## Al3GaTe6 (space group P1)
GGA-PBEsol results
average bond length from Ga to its 4 closest atoms: 2.642 angstrom